Computed values

Crystal	Symmetry	Theory	Result
Al2RuCa	Cmcm	r²SCAN	cell volume V (16 atoms) 319.7 Å³
LaAuSb2	P4/nmm	rev-vdW-DF2	cell volume V 208.4 Å³; number of formula units Z 2; volume per atom 26.05 Å³
NiCr2	P42/mnm	r²SCAN	cell volume V 369.6 Å³; number of atoms in the cell 30
Al5GaP3As3	Cm	PET-OMat-S (machine-learned potential)	cell volume V (24 atoms) 531.9 Å³; volume per atom 22.16 Å³
PoAlGaSe4	I-4	r2SCAN+D4	cell volume V (14 atoms) 374.5 Å³; volume per atom 26.75 Å³
Li2HfO3	C2/m	PET-OMat-S (machine-learned potential)	cell volume V 247.8 Å³; number of atoms in the cell 24
(C3H7N2S3)(SCN)	P1	r2SCAN+D4	cell volume V (18 atoms) 250.9 Å³
AlFeO3	Pna21	r2SCAN+U	cell volume V 395.6 Å³; number of atoms in the cell 40; volume per atom 9.890 Å³
Mg7Zn3O10	Pmmm	r²SCAN	cell volume V 188.4 Å³; number of formula units Z 1
Al2B2P3Sb	R3m	BLYP	cell volume V (hexagonal axes) 458.9 Å³; number of formula units Z 3; volume per atom 19.12 Å³
ordered In0.2Al0.4Ga0.4Sb	Cc	PET-OMat-S (machine-learned potential)	cell volume V 1253 Å³; number of atoms in the cell 40; volume per atom 31.31 Å³
C11H9N3O2	P21	r2SCAN+rVV10	cell volume V 462.5 Å³; number of formula units Z 2